Simulation summary

Calculations on MnFeGe (Pnma) with DFT-r2SCAN yield a 4p orbital population per Ge atom (occupied states) of 3.3 and a band center ε_4p − EF of occupied Ge states of -4.28 eV.
Calculations on Y₂Ti₄Ga₃C₃ (C2/c) with DFT-r2SCAN yield a 4d orbital population per Y atom (occupied states) of 2.1, a 3d orbital population per Ti atom (occupied states) of 2.7, a band center ε_3d − EF of occupied Ti states of -2.31 eV, a 4s orbital population per Ga atom (occupied states) of 1.1, a band center ε_4s − EF of occupied Ga states of -6.56 eV and a 4p orbital population per Ga atom (occupied states) of 2.4.
With r2SCAN+rVV10, we obtain for Ba₃Sr₂CaTe₆ (C2/m) a 5p orbital population per Ba atom (occupied states) of 6.0, a normalized first moment of the occupied Ba 5p projected density of states about the VBM of -12.68 eV, a 5s orbital population per Te atom (occupied states) of 1.8, a normalized first moment of the occupied Te 5s projected density of states about the VBM of -9.56 eV, a 5p orbital population per Te atom (occupied states) of 5.4 and a normalized first moment of the occupied Te 5p projected density of states about the VBM of -1.20 eV.
Calculations on RaSiO₂(OH)₂ (P2₁/c) with DFT-r2SCAN yield a 1s orbital population per H atom (occupied states) of 0.3, a normalized first moment of the occupied H 1s projected density of states about the VBM of -6.81 eV, a 3p orbital population per Si atom (occupied states) of 1.0, a normalized first moment of the occupied Si 3p projected density of states about the VBM of -3.85 eV, a 2p orbital population per O atom (occupied states) of 5.2 and a normalized first moment of the occupied O 2p projected density of states about the VBM of -2.39 eV.
With DFT-r2SCAN, we obtain for Ti₈Ni₃Ru (P4/mmm) a 3d orbital population per Ti atom (occupied states) of 2.9, a band center ε_3d − EF of occupied Ti states of -1.57 eV, a 3d orbital population per Ni atom (occupied states) of 8.8, a band center ε_3d − EF of occupied Ni states of -2.49 eV, a 4d orbital population per Ru atom (occupied states) of 7.4 and a band center ε_4d − EF of occupied Ru states of -2.77 eV.
Calculations on URuAl (P6̄2m) with DFT-r2SCAN yield a 6d orbital population per U atom (occupied states) of 2.8, a band center ε_6d − EF of occupied U states of -2.67 eV, a 5f orbital population per U atom (occupied states) of 2.8, a band center ε_5f − EF of occupied U states of -0.87 eV, a 4d orbital population per Ru atom (occupied states) of 7.3 and a band center ε_4d − EF of occupied Ru states of -2.49 eV.
With DFT-r2SCAN, we obtain for Sc₂ZnGa₈ (P4/mmm) a 4p orbital population per Ga atom (occupied states) of 2.1 and a band center ε_4p − EF of occupied Ga states of -3.95 eV.
With DFT-r2SCAN, we obtain for Sc₂Te (Pnma) a 3d orbital population per Sc atom (occupied states) of 2.0, a band center ε_3d − EF of occupied Sc states of -1.49 eV, a 5s orbital population per Te atom (occupied states) of 1.7, a band center ε_5s − EF of occupied Te states of -12.79 eV, a 5p orbital population per Te atom (occupied states) of 4.6 and a band center ε_5p − EF of occupied Te states of -4.56 eV.
Calculations on Ba₃Sr₃Sb₄As₂ (P6̄2m) with r2SCAN+rVV10 yield a 5p orbital population per Ba atom (occupied states) of 6.0, a normalized first moment of the occupied Ba 5p projected density of states about the VBM of -13.37 eV, a 5s orbital population per Sb atom (occupied states) of 1.8, a normalized first moment of the occupied Sb 5s projected density of states about the VBM of -8.42 eV, a 5p orbital population per Sb atom (occupied states) of 4.4 and a normalized first moment of the occupied Sb 5p projected density of states about the VBM of -1.53 eV.
With r2SCAN+rVV10, we obtain for C₁₆H₄N₂S₂F₆ (P1̄) a 2p orbital population per C atom (occupied states) of 2.5, a normalized first moment of the occupied C 2p projected density of states about the VBM of -5.84 eV, a 1s orbital population per H atom (occupied states) of 0.7, a normalized first moment of the occupied H 1s projected density of states about the VBM of -6.72 eV, a 2p orbital population per N atom (occupied states) of 3.5 and a normalized first moment of the occupied N 2p projected density of states about the VBM of -4.13 eV.
Calculations on Sc₆SbAs₃S₂ (C2/m) with DFT-r2SCAN yield a 3d orbital population per Sc atom (occupied states) of 1.8, a band center ε_3d − EF of occupied Sc states of -3.18 eV, a 5s orbital population per Sb atom (occupied states) of 1.5, a band center ε_5s − EF of occupied Sb states of -9.96 eV, a 5p orbital population per Sb atom (occupied states) of 4.0 and a band center ε_5p − EF of occupied Sb states of -2.95 eV.
Calculations on BaSeS (Cccm) with r2SCAN+rVV10 yield a 5p orbital population per Ba atom (occupied states) of 6.0, a normalized first moment of the occupied Ba 5p projected density of states about the VBM of -12.48 eV, a 4p orbital population per Se atom (occupied states) of 4.7, a normalized first moment of the occupied Se 4p projected density of states about the VBM of -2.20 eV, a 3p orbital population per S atom (occupied states) of 4.9 and a normalized first moment of the occupied S 3p projected density of states about the VBM of -2.33 eV.
Calculations on Cs2CuHgBr6 (I4/mmm) with r2SCAN+U+rVV10 yield a 5p orbital population per Cs atom (occupied states) of 6.0, a normalized first moment of the occupied Cs 5p projected density of states about the VBM of -7.01 eV, a 3d orbital population per Cu atom (occupied states) of 9.5, a normalized first moment of the occupied Cu 3d projected density of states about the VBM of -3.39 eV, a 5d orbital population per Hg atom (occupied states) of 9.9 and a normalized first moment of the occupied Hg 5d projected density of states about the VBM of -6.31 eV.
With DFT-r2SCAN, we obtain for Mg₂Rh₂Ga₃ (C2/m) a 4d orbital population per Rh atom (occupied states) of 8.6, a band center ε_4d − EF of occupied Rh states of -2.58 eV, a 4s orbital population per Ga atom (occupied states) of 1.2, a band center ε_4s − EF of occupied Ga states of -6.61 eV, a 4p orbital population per Ga atom (occupied states) of 2.4 and a band center ε_4p − EF of occupied Ga states of -3.41 eV.
With DFT-r2SCAN, we obtain for FeNi₂PtN (P4/mmm) a 3d orbital population per Fe atom (occupied states) of 6.4, a band center ε_3d − EF of occupied Fe states of -3.78 eV, a 3d orbital population per Ni atom (occupied states) of 8.7, a band center ε_3d − EF of occupied Ni states of -2.08 eV, a 5d orbital population per Pt atom (occupied states) of 9.1 and a band center ε_5d − EF of occupied Pt states of -3.28 eV.
With DFT-r2SCAN, we obtain for K₇CaGd₂B₁₅O₃₀ (R32) a 2p orbital population per B atom (occupied states) of 1.1, a normalized first moment of the occupied B 2p projected density of states about the VBM of -4.66 eV, a 2p orbital population per O atom (occupied states) of 5.0 and a normalized first moment of the occupied O 2p projected density of states about the VBM of -2.62 eV.
With DFT-r2SCAN, we obtain for Y₃Pt₂ (P3̄m1) a 4d orbital population per Y atom (occupied states) of 2.0, a band center ε_4d − EF of occupied Y states of -2.47 eV, a 5d orbital population per Pt atom (occupied states) of 9.0 and a band center ε_5d − EF of occupied Pt states of -3.74 eV.
Calculations on Y₂Zn₃Sn (Fmmm) with DFT-r2SCAN yield a 5p orbital population per Sn atom (occupied states) of 3.6 and a band center ε_5p − EF of occupied Sn states of -2.70 eV.
Calculations on Ba₂Ag₃AlSn₄ (P4̄m2) with DFT-r2SCAN yield a 5s orbital population per Sn atom (occupied states) of 1.6, a band center ε_5s − EF of occupied Sn states of -7.25 eV, a 5p orbital population per Sn atom (occupied states) of 3.2 and a band center ε_5p − EF of occupied Sn states of -2.44 eV.
Calculations on ZrCuSiAs-type LaMnAsO with DFT-r2SCAN yield a 5d orbital population per La atom (occupied states) of 1.3, a normalized first moment of the occupied La 5d projected density of states about the VBM of -3.93 eV, a 4f orbital population per La atom (occupied states) of 0.2, a normalized first moment of the occupied La 4f projected density of states about the VBM of -3.06 eV, a 3d orbital population per Mn atom (occupied states) of 5.5 and a normalized first moment of the occupied Mn 3d projected density of states about the VBM of -2.98 eV.
Calculations on CsKAu2Te2 (P-3m1) with r2SCAN+rVV10 yield a 5p orbital population per Cs atom (occupied states) of 6.0, a band center ε_5p − EF of occupied Cs states of -9.50 eV, a 3p orbital population per K atom (occupied states) of 6.0, a band center ε_3p − EF of occupied K states of -14.60 eV, a 5d orbital population per Au atom (occupied states) of 9.8 and a band center ε_5d − EF of occupied Au states of -4.37 eV.
Calculations on C₂H₁₃NO₁₂Se₂U (P1̄) with r2SCAN+rVV10 yield a 4p orbital population per Se atom (occupied states) of 1.4 and a normalized first moment of the occupied Se 4p projected density of states about the VBM of -5.20 eV.
With DFT-r2SCAN, we obtain for U5Re3C8 (P4/mbm) a 6d orbital population per U atom (occupied states) of 2.6, a 5f orbital population per U atom (occupied states) of 2.8, a band center ε_5f − EF of occupied U states of -1.14 eV, a 5d orbital population per Re atom (occupied states) of 5.4, a band center ε_5d − EF of occupied Re states of -3.72 eV and a 2p orbital population per C atom (occupied states) of 3.0.
With DFT-r2SCAN, we obtain for B2 LiTl a 6s orbital population per Tl atom (occupied states) of 1.5, a band center ε_6s − EF of occupied Tl states of -6.48 eV, a 6p orbital population per Tl atom (occupied states) of 2.2 and a band center ε_6p − EF of occupied Tl states of -2.25 eV.